Simulation summary

Within phonons alone in PBEsol, at 300 K, MgTi$_{4}$N$_{5}$ (space group I4/m, tetragonal) is found to have an electron mean free path λ (300 K) of 5.9 nm.